[DFT-PBEsol] Cu2CdSnTe2S2 (No. 42), biaxially strained by +3% in the (001) plane: length of lattice vector a = 8.518 angstrom, cell length b = 8.527 angstrom, length of lattice vector c = 11.13 angstrom, theoretical density = 5.565 g/cm^3, average nearest-neighbor distance = 2.448 angstrom, shortest Sn–X distance (X in the first shell) = 2.511 angstrom
[rev-vdW-DF2] ordered In0.5Ga0.5Sb0.5P1.5 (No. 156), keeping the InGaAlP3 lattice: electronic DOS in a window of about ±0.2 eV centered on the Fermi energy = 0.520 states/eV per atom
[HSE06 defect energies in mass-action equilibrium] CuGaO2:Li (N_Li = 10^15 cm⁻³, T_growth = 970 °C, anion share = 0.54, Cu share = 1): log10 of the number of compensating elementary charges per cm³ = 13.25
[r²SCAN+D4] alpha-titanium nitride bromide: m*_DOS,e = 1.26 m0, minimum energy separation to the next conduction band for states near the CBM = 1.26 eV, smallest principal value of the conduction-band effective mass tensor = 0.23 m0, interband spacing to the next-higher band at the electron band edge = 1.38 eV, DOS effective mass m_d* for holes = 1.16 m0, minimum splitting between the top two valence bands near the VBM = 0.17 eV
[PET-MAD-S 1.6 (machine-learned potential)] rubidium tin arsenide (RbSnAs) (No. 186): bulk modulus K = 26 GPa
[DFT-HSE06] Rb2LiAlF6 (P-3m1): calculated energy band gap = 9.41 eV
[DFT-r2SCAN] intermetallic NaAcRh4 (No. 216): theoretical density = 9.92 g/cm^3, E_compound − E_competing phases = 55 meV atom⁻¹, cohesive energy (E_coh) = 4.65 eV/atom, total density of states (TDOS) at E_F = 1.29 per eV per atom
[PBE+D3(BJ)] B2AlPSb2 (No. 119): calculated energy band gap = 0.00 eV